Simulation summary

DFT (r2SCAN) gives Ni2In in Cmcm a unit cell volume of 162.4 Å³ and a number of atoms in the cell of 12.
DFT-PBEsol predicts that ScAgIn2 in P4/mmm has a unit cell volume (Z = 1) of 81.44 Å³.
DFT-PBEsol gives Ru2CoCu in Pmmm (remark: doubtful) a unit cell volume (4 atoms) of 48.35 Å³ and a volume per atom of 12.09 Å³.
r2SCAN+rVV10 gives CsNdMgTe3 in Cmcm a unit cell volume (Z = 4) of 926.4 Å³ and a volume per atom of 38.60 Å³.
WC gives beta-MgAgSb in P4/nmm a unit cell volume of 132.7 Å³ and a number of atoms in the cell of 6.
r2SCAN+rVV10 predicts that Pb4Bi2S7 in R-3m has a unit cell volume (hexagonal axes, Z = 3) of 1019 Å³.
DFT-PBE predicts that VO2 in Pnma has a unit cell volume of 158.3 Å³ and a number of formula units Z of 4.
DFT (r2SCAN) gives Y4ScPt3 in I4/mcm a unit cell volume of 752.0 Å³ and a number of atoms in the cell of 32.
DFT (r2SCAN) predicts that Ba2Cd(HPO4)2(H2PO4)2 in P21/c has a unit cell volume (58 atoms) of 672.2 Å³.
DFT (r2SCAN) gives NaHg2InO4 in C2/m a unit cell volume (16 atoms) of 251.0 Å³.
AM05 gives YZrAu2Ge2 in P3m1 a unit cell volume of 114.9 Å³ and a number of atoms in the cell of 6.
SevenNet-0 (machine-learned potential) gives Li2AgCd in F-43m a unit cell volume (16 atoms) of 288.7 Å³.
r2SCAN+rVV10 gives C14H12CuN2O10 in P-1 a unit cell volume (Z = 2) of 732.4 Å³.
r2SCAN+rVV10 gives Sc3NiC4 in Immm a unit cell volume of 176.5 Å³, a number of formula units Z of 2 and a volume per atom of 11.03 Å³.
PET-OMat-S (machine-learned potential) gives In6GaN7 in R3 a unit cell volume (hexagonal axes, Z = 3) of 647.1 Å³ and a volume per atom of 15.41 Å³.
hybrid DFT (HSE06) predicts that HfMoSn in I4/mmm has a unit cell volume of 241.4 Å³ and a number of formula units Z of 4.
PET-OMat-S (machine-learned potential) predicts that Pt3NiGe2Si2 in Pm has a unit cell volume (8 atoms) of 123.1 Å³.
DFT-PBEsol gives TiRhCoGe in R3m a unit cell volume (hexagonal axes) of 157.3 Å³ and a number of formula units Z of 3.
DFT-PBEsol gives M-YTaO4 a unit cell volume of 289.0 Å³ and a number of formula units Z of 4.
DFT (r2SCAN) gives CePt3Al5 in Pnma a unit cell volume of 626.0 Å³ and a number of formula units Z of 4.
r2SCAN+rVV10 predicts that CdTl2GePo4 in I-42m has a unit cell volume (Z = 2) of 532.3 Å³.
DFT-PBE predicts that Zr2PdNi in P4/mmm has a unit cell volume of 71.27 Å³ and a number of atoms in the cell of 4.
hybrid DFT (HSE06) gives CaY15NiIn15O48 in P1 a unit cell volume of 1018 Å³, a number of formula units Z of 1 and a volume per atom of 12.73 Å³.
DFT (r2SCAN) predicts that CsLaLuF7 in Amm2 has a unit cell volume (20 atoms) of 378.0 Å³.